- Ni6PdO8 in Fm-3m: r2SCAN+U magnetic moment per atom 0.00 μB per atom
- V2Ni9Ge in P4/mmm: r2SCAN magnetic moment per atom 0.00 μB per atom
- CsCoZrF7 in Cmcm: PBE+U magnetic moment per atom 0.30 μB per atom
- B2 YRh: PBE+D3 magnetic moment per atom 0.00 μB per atom
- Fe2Ni8Al in C2/m: r2SCAN magnetic moment per atom 0.94 μB per atom
- Ca2PbNpO6 in R3: r2SCAN magnetic moment per atom 0.00 μB per atom
- VCrC in P21/c: r2SCAN magnetic moment per atom 0.00 μB per atom
- TbPd2As2 in I4/mmm: r2SCAN (remark: 4f moments left out) magnetic moment per atom 0.00 μB per atom